Computed values

compound & space group & functional & result \\
\hline
NiZnSb$_2$ & P$\bar{3}$m1, trigonal & r2SCAN & electrons per atom (filled shells, Sb 5p) 3.6; band centre from the Fermi level (filled shells, Sb 5p) -3.88 eV \\
La2Ni4CuGe3 & P-4m2 & r2SCAN & electrons per atom (filled shells, La 5d) 2.3; band centre from the Fermi level (filled shells, La 5d) -2.72 eV; electrons per atom (filled shells, La 4f) 0.2; band centre from the Fermi level (filled shells, La 4f) -1.85 eV; electrons per atom (filled shells, Ni 3d) 8.9; band centre from the Fermi level (filled shells, Ni 3d) -1.84 eV \\